DFT results

We ran DFT-PBEsol on Be2Y2SiO7 (space group P-421m) and found that its volume of the conventional unit cell is 250.1 Å³, its number of formula units Z is 2 and its volume per atom is 10.42 Å³.

We ran DFT (r2SCAN) on CaMg2Pd (space group Cmcm, #63) and found that its conventional cell volume (Z = 4) is 369.3 Å³.

We ran DFT-PBEsol on Al3As2P (space group I4/mmm, #139) and found that its unit cell volume (Z = 2) is 208.6 Å³.

When Ir2MnZr3 (space group P4/mmm, #123) is calculated with DFT (r2SCAN), the unit-cell volume (6 atoms) is 108.8 Å³ and the volume per atom is 18.14 Å³.

When Pr5Mg41 (space group I4/m) is calculated with DFT (r2SCAN), the volume of the unit cell is 2243 Å³ and the number of formula units Z is 2.

When F3LiMoNa2O3 (space group R3, #146) is calculated with PBEsol0, the volume of the conventional unit cell (hexagonal axes) is 362.2 Å³ and the number of atoms in the cell is 30.

When Cd2HgTe3 (space group Cmc21) is calculated with DFT-PBEsol, the cell volume (Z = 4) is 822.8 Å³.

We ran rVV10 on Bi2STe2 (space group C2/m, #12) and found that its volume of the conventional unit cell is 328.3 Å³ and its number of formula units Z is 2.

We ran DFT (r2SCAN) on Ga2PSb (space group R3m, #160) and found that its volume of the unit cell (hexagonal axes) is 293.0 Å³ and its number of formula units Z is 3.

We ran PET-OMat-S (machine-learned potential) on ZrRuCoGa (space group F-43m) and found that its unit-cell volume is 236.7 Å³ and its number of atoms in the cell is 16.

We ran BLYP on MgSnN2 (space group P3m1) and found that its cell volume is 59.84 Å³ and its number of formula units Z is 1.

We ran DFT (r2SCAN) on CaZn(SCN)4 (space group P1) and found that its unit cell volume is 325.9 Å³ and its number of atoms in the cell is 14.

When CsNb3O8 (space group C2/m, #12) is calculated with hybrid DFT (HSE06), the volume of the conventional unit cell (48 atoms) is 783.8 Å³.

When Br5IPtTl2 (space group I4mm, #107) is calculated with DFT (r2SCAN), the volume of the unit cell (Z = 2) is 579.3 Å³.

When MoS3SeTa (space group P3m1, #156) is calculated with PBE+D3(BJ), the volume of the unit cell is 111.7 Å³ and the number of formula units Z is 1.

We ran DFT-PBE on CuO8Rh4Zn (space group F-43m, #216) and found that its unit-cell volume (56 atoms) is 638.8 Å³ and its volume per atom is 11.41 Å³.